Computed values

Task: estimate the r2SCAN+U result for CdV3O7 [Pnma].
Answer: ΔE_hull 8 meV per atom and ρ 4.45 g/cc

Q: What does DFT-r2SCAN give for Cs3Sr2NpO6 [C2/m]?
A: The ΔE_hull is 3 meV per atom, the cohesive energy Ec is 4.85 eV per atom, the ρ is 6.23 g/cc and the formation energy with SOC is -2.608 eV per atom.

Q: What does DFT-r2SCAN give for NaAmPO4 [P3m1]?
A: The ΔE_hull is 50 meV per atom, the cohesive energy Ec is 5.26 eV per atom, the ρ is 6.58 g/cc and the formation energy with SOC is -2.638 eV per atom.

Task: estimate the DFT-r2SCAN result for BaCa(SeO4)2 [R-3].
Answer: ΔE_hull 36 meV per atom, cohesive energy Ec 4.47 eV per atom and ρ 4.26 g/cc

Q: What does r2SCAN+rVV10 give for Sb4(P2Se6)3 [P21/c]?
A: The ΔE_hull is 0.0 meV per atom, the cohesive energy Ec is 3.08 eV per atom, the ρ is 4.64 g/cc and the formation energy with SOC is -0.176 eV per atom.

Q: What does r2SCAN+U+rVV10 give for NH4CoBr3 [P-1]?
A: The ΔE_hull is 10 meV per atom and the ρ is 3.63 g/cc.

Measurements on CdSe (F-43m) find a density of 5.66 g/cm³ (zinc blende). Measurements on CdSe (P63mc) find a cohesive energy of 484 kJ/mol (heats of formation).
Task: estimate the r2SCAN+rVV10 result for zinc-blende CdSe.
Answer: ΔE_hull 0.0 meV per atom, cohesive energy Ec 2.74 eV per atom and ρ 5.60 g/cc

Task: estimate the DFT-r2SCAN result for NaLiZn2F8 [C2/m].
Answer: ΔE_hull 46 meV per atom, cohesive energy Ec 3.35 eV per atom and ρ 3.71 g/cc

Task: estimate the r2SCAN+rVV10 result for Na2CeNdSe4 [P2/m] (remark: 4f levels left out).
Answer: ΔE_hull 0.0 meV per atom, ρ 4.94 g/cc and total magnetic moment without the Nd 4f contribution 1 μB per formula unit

Q: What does DFT-r2SCAN give for LiGdCu2F8 [I222]?
A: The ΔE_hull is 19 meV per atom, the cohesive energy Ec is 4.60 eV per atom and the ρ is 5.18 g/cc.

Task: estimate the r2SCAN+U result for K3Ni2O4 [P21/m].
Answer: ΔE_hull 0.0 meV per atom and ρ 3.45 g/cc

When Mg(OH)F (phase not stated) is measured, the density is 2.743 g/cm³ (X-ray density, X-ray cell volume).
Task: estimate the DFT-r2SCAN result for Mg(OH)F [Pnma].
Answer: ΔE_hull 0.0 meV per atom, cohesive energy Ec 4.56 eV per atom and ρ 2.79 g/cc

Task: estimate the DFT-r2SCAN result for HgZnCr2O8 [P-3m1].
Answer: ΔE_hull 50 meV per atom, cohesive energy Ec 4.14 eV per atom, ρ 5.07 g/cc and formation energy with SOC -1.495 eV per atom

Q: What does r2SCAN+rVV10 give for ZrHTeCl [R3m]?
A: The ΔE_hull is 0.0 meV per atom, the cohesive energy Ec is 4.33 eV per atom, the ρ is 5.27 g/cc and the formation energy with SOC is -1.299 eV per atom.

Task: estimate the r2SCAN+rVV10 result for C14H15N3 [P-1].
Answer: ΔE_hull 217 meV per atom, cohesive energy Ec 4.90 eV per atom and ρ 1.30 g/cc

Task: estimate the r2SCAN+rVV10 result for BiMgSe2I [C2/m].
Answer: ΔE_hull 0.0 meV per atom, cohesive energy Ec 3.14 eV per atom, ρ 6.15 g/cc and formation energy with SOC -0.840 eV per atom

In experiments on Ce3Si2S8Cl (C2/c), the density is 3.904 g/cm³ (monoclinic, single crystal, X-ray density).
Q: What does DFT-r2SCAN give for Ce3Si2S8Cl [C2/c]?
A: The ΔE_hull is 0.0 meV per atom, the cohesive energy Ec is 5.08 eV per atom and the ρ is 3.83 g/cc.

Q: What does r2SCAN+rVV10 give for Cs2SrThSe4 [P2/m]?
A: The ΔE_hull is 0.0 meV per atom, the cohesive energy Ec is 4.56 eV per atom, the ρ is 5.27 g/cc and the formation energy with SOC is -1.974 eV per atom.

Task: estimate the r2SCAN+rVV10 result for RbAg2PSe2S2 [C2].
Answer: ΔE_hull 8 meV per atom, cohesive energy Ec 3.31 eV per atom and ρ 4.77 g/cc

Q: What does r2SCAN+rVV10 give for RbHC4O4Cl6 [C2/c]?
A: The ΔE_hull is 138 meV per atom, the cohesive energy Ec is 4.19 eV per atom and the ρ is 2.37 g/cc.

Q: What does DFT-r2SCAN give for La6Sb4O12Se3 [Fd-3m]?
A: The ΔE_hull is 0.0 meV per atom, the cohesive energy Ec is 5.72 eV per atom, the ρ is 6.26 g/cc and the formation energy with SOC is -2.695 eV per atom.

Q: What does r2SCAN+rVV10 give for C7H7N3O2 [Pc]?
A: The ΔE_hull is 419 meV per atom, the cohesive energy Ec is 4.79 eV per atom and the ρ is 1.59 g/cc.

Task: estimate the r2SCAN+U result for CsNaFeO3 [Cmcm].
Answer: ΔE_hull 59 meV per atom and ρ 4.71 g/cc

Q: What does DFT-r2SCAN give for Bi2TiO5 [Cmcm]?
A: The ΔE_hull is 114 meV per atom, the cohesive energy Ec is 4.90 eV per atom, the ρ is 7.15 g/cc and the formation energy with SOC is -1.854 eV per atom.

Q: What does r2SCAN+U give for SrMg30NiO32 [P4/mmm]?
A: The ΔE_hull is 43 meV per atom and the ρ is 3.76 g/cc.

Task: estimate the r2SCAN+rVV10 result for RbNaNbCl6 [P-31c].
Answer: ΔE_hull 57 meV per atom, cohesive energy Ec 3.72 eV per atom and ρ 2.49 g/cc

Q: What does r2SCAN+rVV10 give for C6H18Br4N2Po [Cc]?
A: The ΔE_hull is 60 meV per atom, the cohesive energy Ec is 3.75 eV per atom, the ρ is 2.81 g/cc and the formation energy with SOC is -0.321 eV per atom.

Task: estimate the DFT-r2SCAN result for CsV2SbO8 [P21/c].
Answer: ΔE_hull 8 meV per atom, cohesive energy Ec 5.20 eV per atom, ρ 4.08 g/cc and formation energy with SOC -2.260 eV per atom

Task: estimate the r2SCAN+rVV10 result for KHgRuCl6 [P312].
Answer: ΔE_hull 37 meV per atom, cohesive energy Ec 2.95 eV per atom, ρ 3.71 g/cc and formation energy with SOC -1.138 eV per atom

Q: What does DFT-r2SCAN give for Yb(CH3ON)2(HCO2)3 [C2]?
A: The ΔE_hull is 120 meV per atom, the cohesive energy Ec is 4.75 eV per atom, the ρ is 2.73 g/cc and the formation energy with SOC is -1.016 eV per atom.

Task: estimate the r2SCAN+U result for NH4NiGa2(PO4)3·2H2O [C2/c].
Answer: ΔE_hull 0.0 meV per atom and ρ 3.13 g/cc

Task: estimate the DFT-r2SCAN result for K3LiCr2O8 [P-3m1].
Answer: ΔE_hull 7 meV per atom, cohesive energy Ec 4.56 eV per atom and ρ 2.88 g/cc